gallium oxide GaO (space group Imm2, orthorhombic)
functional: r²SCAN
magnetic moment: 0.00 μB per formula unit

NiBi3 (space group Pnma)
functional: r²SCAN
net moment: 0.00 μB/formula unit

Fe9NiPtPd (space group Pm)
functional: PBEsol
remark: another spin order may be lower
total spin moment: 25.34 μB/formula unit

MgBeMo2N4 (space group R3m)
functional: r²SCAN
total spin moment: 0.00 μB/formula unit

sodium copper nickel fluoride NaCu2NiF7 (space group C2/c, monoclinic)
functional: PBE+U
total spin moment: 0.00 μB per formula unit

CaMn4S8 (space group R-3m)
functional: r²SCAN
total magnetic moment: 4.53 μB per formula unit

CdMn2O3 (space group Cmc21)
functional: r2SCAN+U
total magnetic moment per formula unit: 0.00 μB

Zr-Co-Al compound ZrCo2Al (space group I4/mmm, tetragonal)
functional: LDA
remark: another spin order may be lower
magnetic moment: 0.76 μB per formula unit